Simulation summary

Calculations on trigonal Pt1 S6 Sn1 Zr1 in P3m1, no. 156 with r²SCAN+rVV10 yield a lattice constant a of 3.622 Å, a lattice constant c of 17.01 Å, a density of 5.135 g/cm³ and a mean distance to the nearest neighbour of 2.507 Å.
With GGA-PBEsol, we obtain for monoclinic Ac2 Cs2 S3 Se1 in Pm, no. 6 a lowest optical phonon at the zone centre (negative if imaginary) of 40.65 cm⁻¹, a mean electronic relative permittivity of 4.759 and a long-wavelength refractive index (mean over directions) of 2.181.
Measurements on PbF2 (Fm-3m) find a shear modulus of 22.97 GPa (fluorite, single crystal, 300 K, Hill average of single-crystal constants, ultrasonic pulse), a Young's modulus of 60.6 GPa (β), a C11 of 88.8 GPa (fluorite, single crystal), a C12 of 47.2 GPa (cubic, single crystal, 300 K) and a C44 of 24.54 GPa (cubic, single crystal, 300 K). With GGA-PBEsol, we obtain for PbF2 in Fm-3m a shear modulus (Hill average) of 24.08 GPa, a Young's modulus (Hill average) of 65.45 GPa, an elastic constant C11 of 113.1 GPa, an elastic constant C12 of 59.61 GPa, an elastic constant C44 of 22.44 GPa and a highest zone-centre vibration of the computed cell of 327.0 cm⁻¹.
Measurements on PrNi (Cmcm) find a formation enthalpy of -56.2 kJ/mol (CrB type). Calculations on PrNi in Cmcm with r²SCAN yield a formation energy of -0.23 eV/atom.
Calculations on Rb₂TeCl₆(110) [Fm-3m] on top of CaPtO₃(110) [Cmcm] with r²SCAN+rVV10 yield a work of separation of 1.17 J/m², a shortest distance across of 1.94 Å and an interface dipole of -0.04 eV.
Calculations on hexagonal Ag1 Rb1 Se1 in P6₃/mmc, no. 194 with GGA-PBEsol (remark: doubtful: the gap is so narrow that the bands may be inverted) yield a mean electron effective mass of 0.05 m_e.
Calculations on the (110) face of cubic Mo1 V1 in Pm-3m, no. 221 (12.9 Å film) with LDA (VWN) yield a density of states within about 0.2 eV of the Fermi level of 0.905 states/eV per atom.
Calculations on tetragonal Ir1 Pt2 Rh5 in I4/mmm, no. 139 with r²SCAN yield a states at the Fermi level of 1.18 per eV per atom.